Crystal	Space group	Case	Method	Remark	Result
quartz (SiO$_{2}$)	P3$_{2}$21	(Hf$_{\mathrm{Si}}$–Cu$_{\mathrm{i}}$) defect complex	HSE06	-	metastable transition level above valence band (+1/0) 6.06 eV; metastable transition level below conduction band (+1/0) 1.73 eV
CaMg$_{2}$Pd$_{2}$Sn$_{2}$	R$\bar{3}$m	-	r2SCAN	-	absorption of a small sphere in water (400 to 700 nm) 28 μm²/μm³; absorption of a small sphere in water (700 to 1350 nm) 5.8 μm²/μm³
C$_{7}$H$_{8}$N$_{2}$O$_{2}$	P$\bar{1}$	-	r2SCAN+rVV10 shifted to the HSE06 gap	-	refractive index at 589 nm (at 42° from a) 1.49; refractive index at 589 nm (at 8° from c) 1.77; refractive index at 589 nm (at 27° from b) 2.44
Sc3GeN2	P63/mmc	-	r2SCAN	-	lattice constant a 3.221 Å; lattice constant c 18.67 Å
cubic Fe (110) grown on t-HfO$_{2}$ (100)	-	-	r2SCAN+rVV10	-	shortest distance across 1.98 Å; interface dipole 2.30 eV
Ca$_{2}$Mg$_{3}$Pt$_{2}$Ga	Cm	-	r2SCAN	metallic, and in good metals electrons carry most of the heat	bulk over shear modulus 2.05; longitudinal sound speed 3.94 km/s; transverse sound speed 2.14 km/s; mean sound speed 2.39 km/s; Debye temperature 255 K; minimum lattice thermal conductivity 0.59 W/(m K)
NbFe$_{5}$	F$\bar{4}$3m	pressurized to 6 GPa	optB86b-vdW	-	net magnetic moment 1.41 μB per atom
NiCr$_{2}$Ti$_{3}$(PO$_{4}$)$_{6}$	P1	-	r2SCAN+U	-	magnetisation 0.26 T
K$_{2}$CaCr$_{2}$O$_{8}$·2H$_{2}$O	P$\bar{1}$	-	r2SCAN	-	quadrupole coupling size (Ca) 1.34 MHz; highest NQR line (Ca) 0.279 MHz; field gradient Vzz (Cr) -1.30 ×10²¹ V/m²; field gradient's asymmetry (Cr) 0.69; quadrupole coupling size (Cr) 4.72 MHz; highest NQR line (Cr) 2.54 MHz
BaMnP$_{2}$Se$_{8}$	P$\bar{3}$	-	EV93	-	largest spin moment on one atom 3.107 μB
MoCrIr6	P4/mmm	-	r2SCAN	-	reflectance (450 nm) 67 %; reflectance (550 nm) 66 %; reflectance (633 nm) 65 %; reflectance (650 nm) 65 %
Tl₂CaMnCl₆	No. 148	-	r2SCAN with spin–orbit coupling	-	magnetic anisotropy constant -0.029 MJ/m³; magnetic anisotropy energy -0.048 meV per magnetic atom